Computed values

## a-Si42.86N57.14, Sr substitutional on Si (SrSi)
HSE06 results
remark: this method failed its lab check in oxides; a learned potential made the glass
site-to-site spread (1σ) of the (-1/-2) transition level above the valence band maximum: 0.34 eV
site-to-site spread (1σ) of the (0/-2) transition level above the valence band maximum: 0.56 eV

## a-Ga40O60, Mg interstitial defect (Mg(i))
HSE06 results
remark: this method failed its lab check; a learned potential made the glass; the carrier often lies away from the defect; often metastable
site-to-site spread (1σ) of the (+2/0) transition level above the valence band maximum: 0.19 eV

## amorphous Al2O3, interstitial C
HSE06 results
remark: this method failed its lab check; a learned potential made the glass
site-to-site spread (1σ) of the (+2/0) transition level above the valence band maximum: 0.40 eV
site-to-site spread (1σ) of the (-1/-3) transition level above the valence band maximum: 0.29 eV
site-to-site spread (1σ) of the (0/-3) transition level above the valence band maximum: 0.18 eV

## a-Zr33.33O66.67, B substitutional on Zr (BZr)
HSE06 results
remark: this method failed its lab check; a learned potential made the glass; the carrier often lies away from the defect
site-to-site spread (1σ) of the (0/-1) transition level above the valence band maximum: 0.10 eV

## hydrogenated amorphous silicon, with 10% H, electrons trapped by the film itself
HSE06 results
remark: this method failed its lab check in oxides; a learned potential made the glass
site-to-site spread (1σ) of the (0/-1) transition level above the valence band maximum: 0.34 eV

## amorphous InGaZnO4, Ru(i)
HSE06 results
remark: this method failed its lab check; a learned potential made the glass
site-to-site spread (1σ) of the (+3/+2) transition level above the valence band maximum: 0.28 eV

## a-Hf12.5Al25O62.5, Al vacancy (VAl)
HSE06 results
remark: this method failed its lab check; a learned potential made the glass
site-to-site spread (1σ) of the (-1/-2) transition level above the valence band maximum: 0.21 eV
site-to-site spread (1σ) of the (-2/-3) transition level above the valence band maximum: 0.25 eV
site-to-site spread (1σ) of the (-1/-3) transition level above the valence band maximum: 0.18 eV